Simulation summary

Within DD-r²SCANH, Al6NP4As (Pm) is found to have a calculated largest spacing between adjacent energy levels near the Fermi level of 1.225 eV and a calculated E_LUMO − E_HOMO of 1.225 eV.
LiZn2GaSe4 (I-42m) was studied in PBE0, where its calculated largest spacing between adjacent energy levels near the Fermi level equals 3.346 eV and its calculated E_LUMO − E_HOMO equals 3.346 eV.
S_O (site 3 of 4) in YLuGe2O7 (C2) (1 out of 21) was studied in PBE0, where its calculated largest spacing between adjacent energy levels near the Fermi level equals 5.885 eV and its calculated E_LUMO − E_HOMO equals 5.885 eV.
Within DD-RSH-CAM, GeHfO3 (R3m) is found to have a calculated largest spacing between adjacent energy levels near the Fermi level of 5.503 eV and a calculated E_LUMO − E_HOMO of 5.503 eV.